DFT results

BeZn<sub>2</sub>SeTe<sub>2</sub> (Imm2, orthorhombic)
functional: AM05
volume of the unit cell: 289.7 Å³
number of formula units Z: 2

La<sub>3</sub>P<sub>2</sub>S (P-3m1, trigonal)
functional: HSE12s
volume of the unit cell (6 atoms): 161.4 Å³

Rb<sub>2</sub>ThAu<sub>6</sub> (P-62m, hexagonal)
functional: r²SCAN+rVV10
volume of the unit cell (9 atoms): 264.2 Å³
volume per atom: 29.35 Å³

NaAgO (I4/mmm)
functional: r²SCAN+rVV10
volume of the unit cell (24 atoms): 401.0 Å³

ZnHgWO<sub>4</sub> (Cc, monoclinic)
functional: LDA
volume of the unit cell: 395.9 Å³
number of atoms in the cell: 28

Mg10GaBi (C2)
functional: GGA-PBE
volume of the unit cell (Z = 2): 551.5 Å³

IrAlS (Pmn2<sub>1</sub>, orthorhombic)
functional: MACE-MPA-0 (machine-learned potential)
volume of the unit cell: 99.25 Å³
number of atoms in the cell: 6

Sc4TlIn3Se8 (R-3m)
functional: MACE-MPA-0 (machine-learned potential)
volume of the unit cell (hexagonal axes, 48 atoms): 1253 Å³
volume per atom: 26.10 Å³

SiOF2 (P21)
functional: r²SCAN+rVV10
volume of the unit cell: 211.7 Å³
number of atoms in the cell: 16

In (I4/mmm)
functional: WC
volume of the unit cell (2 atoms): 52.69 Å³

ThRuSb (F-43m)
functional: GGA-PBE
volume of the unit cell: 301.4 Å³
number of atoms in the cell: 12

Mg<sub>2</sub>GeO<sub>4</sub> (C2/m, monoclinic)
functional: GGA-PBEsol
volume of the unit cell: 139.1 Å³
number of atoms in the cell: 14